crystal	space group	system	method	result
V2NiPd	No. 123	-	r2SCAN with spin–orbit coupling	vanadium orbital moment m_orb for S ∥ c -0.013 μB; orbital magnetic moment of vanadium with spins along the a axis -0.007 μB
Lu2Ir	No. 62	-	r2SCAN+rVV10	net magnetic moment μ 0.00 Bohr magnetons per atom
CaScAs	No. 139	-	r2SCAN	imaginary part of the interband dielectric function at 3 eV 10; imaginary part of the interband dielectric function at 5 eV 8.8
Ba2In7Sn	No. 115	under 2 GPa	r2SCAN	average volume per atom 29.3 Å^3/atom